Calculated properties

Crystal & Space group & Functional & Result \\
\hline
KFe₂Se₂ & #12 & r²SCAN+rVV10 & cell volume 208.8 Å³; number of atoms in the cell 10 \\
Sr₂TeI₂ & #12 & rev-vdW-DF2 & cell volume 416.9 Å³; number of formula units Z 2 \\
Ti6NiAl & Pm-3 & r²SCAN & cell volume 125.6 Å³; number of atoms in the cell 8; volume per atom 15.70 Å³ \\
Fe₃Ir₁₃ & #38 & HSE06 & cell volume 444.2 Å³; number of formula units Z 2 \\